DFT results

TiTaVCr3 (R3m) by r2SCAN → B$_0$ 224 GPa
FeIr8 (I4/mmm) by r2SCAN → B$_0$ 344 GPa
CaSnF6 (P312) by r2SCAN → B$_0$ 33 GPa
chromium oxide Cr$_2$O$_3$ (R$\bar{3}$c, no. 167) by PBEsol → B$_0$ 221 GPa [expt.: bulk modulus 231 GPa (eskolaite, isothermal, high-pressure XRD)]
intermetallic TaIrCuAl$_5$ (P3m1, no. 156) by PET-OMat-S (machine-learned potential) → B$_0$ 130 GPa
Al2CO (R-3m) by PET-OMat-S (machine-learned potential) → B$_0$ 183 GPa
C$_{15}$H$_9$BrN$_2$O (P$\bar{1}$, no. 2) by r2SCAN+rVV10 → B$_0$ 13 GPa
Ga$_2$AlAsTe$_3$ (Cm, no. 8) by r2SCAN → B$_0$ 40 GPa
intermetallic Ta$_4$Fe$_3$ (P6/mmm, no. 191) by r2SCAN → B$_0$ 199 GPa
intermetallic La$_2$Ir$_3$AuGa$_4$ (P$\bar{4}$m2, no. 115) by r2SCAN → B$_0$ 133 GPa
intermetallic Y$_2$Ni$_3$Rh (R$\bar{3}$m, no. 166) by r2SCAN → B$_0$ 138 GPa
cobalt platinum silicide CoPtSi (Pnma, no. 62) by r2SCAN → B$_0$ 230 GPa
Fe3Al2Ge4 (Cmcm) by PBEsol → B$_0$ 163 GPa
silver cadmium indium selenide AgCd$_2$InSe$_4$ (I$\bar{4}$2m, no. 121) by r2SCAN+rVV10 → B$_0$ 54 GPa
intermetallic Sc$_5$TlGa$_2$ (I4/mcm, no. 140) by r2SCAN → B$_0$ 74 GPa
calcium palladium silicide Ca$_2$Pd$_3$Si (R$\bar{3}$m, no. 166) by r2SCAN → B$_0$ 104 GPa